Calculated properties

hybrid DFT (HSE06) gives Mg incorporated on the Al sublattice (Mg_Al) in Al4SbAs3 (P-43m) (remark: further charges may be stable) an acceptor level (-1/0) above Ev of 0.08 eV and an acceptor level (-1/0) below Ec of 1.28 eV.